Simulation summary

Calculations on InGa4As5 (Imm2) with PET-OMat-S+D3(BJ) (machine-learned potential) yield a cell volume (20 atoms) of 480.0 Å³.
Calculations on Ca2MgAg (Cmmm) with HSE06 yield a volume of the conventional unit cell (Z = 2) of 231.6 Å³.
Calculations on CaC₂-I (No. 139) with PBE yield a conventional cell volume (6 atoms) of 97.55 Å³ and a volume per atom of 16.26 Å³.
With PBEsol, we obtain for K₂PtF₄Cl₂ (No. 139) a unit-cell volume of 346.8 Å³, a number of formula units Z of 2 and a volume per atom of 19.27 Å³.
Calculations on LaY₂Ag₆Al₆ (No. 69) with PBEsol yield a cell volume of 1202 Å³ and a number of atoms in the cell of 60.
With PBEsol, we obtain for HgMg₂S₃ (No. 156) a volume of the unit cell of 140.9 Å³ and a number of formula units Z of 1.
With PBE, we obtain for ZrTiH₂ (No. 25) a cell volume V of 138.6 Å³ and a number of formula units Z of 3.
With r²SCAN+D4, we obtain for SbAs₃Te₂S₄ (No. 4) a cell volume V (Z = 2) of 555.2 Å³ and a volume per atom of 27.76 Å³.
With PBEsol, we obtain for Sc₂In₂AlN₅ (No. 160) a volume of the unit cell (hexagonal axes) of 335.7 Å³, a number of atoms in the cell of 30 and a volume per atom of 11.19 Å³.
Calculations on RbKCdSn (Amm2) with PBEsol+D3 yield a volume of the unit cell (Z = 4) of 595.2 Å³.
Calculations on Na2SnMoN4 (I-4) with r²SCAN-L yield a unit-cell volume of 246.9 Å³, a number of formula units Z of 2 and a volume per atom of 15.43 Å³.
Calculations on Sr4Al2Ge2AsP (Pm) with MACE-MPA-0 (machine-learned potential) yield a volume of the conventional unit cell of 294.8 Å³ and a number of atoms in the cell of 10.
With MACE-MPA-0 (machine-learned potential), we obtain for PtNi3Ge2 (P4mm) a unit cell volume of 79.74 Å³ and a number of formula units Z of 1.
Calculations on TaWIr6 (P4/mmm) with PBEsol yield a unit cell volume (Z = 1) of 116.0 Å³.
Calculations on PbZnOF₂ (No. 63) with r²SCAN+rVV10 yield a volume of the conventional unit cell (Z = 4) of 273.6 Å³ and a volume per atom of 13.68 Å³.
Calculations on Ca₂Si₂As₃Br₃ (No. 8) with PET-OMAD-S (machine-learned potential) yield a cell volume of 535.9 Å³ and a number of formula units Z of 2.
Calculations on HfTiN (No. 65) with PBEsol yield a conventional cell volume of 162.2 Å³ and a number of formula units Z of 4.
With PBEsol, we obtain for Al₂SeS (No. 31) a conventional cell volume of 193.8 Å³ and a number of formula units Z of 2.
Calculations on InIr₅ (No. 164) with r2SCAN yield a unit cell volume of 90.58 Å³ and a number of atoms in the cell of 6.
With PBEsol, we obtain for In₅AlN₆ (No. 157) a unit cell volume of 174.5 Å³ and a number of formula units Z of 1.
With r2SCAN, we obtain for Sr₃AlP₃ (No. 64) a cell volume (Z = 8) of 1501 Å³.
With PBEsol, we obtain for TiSi2-type TiGe₂ a cell volume V of 372.0 Å³ and a number of atoms in the cell of 24.
With r2SCAN, we obtain for YOs2SiC (Cmcm) a unit cell volume (20 atoms) of 303.0 Å³.
With r2SCAN, we obtain for RbSrRhO₃ (No. 12) a cell volume of 407.0 Å³ and a number of formula units Z of 4.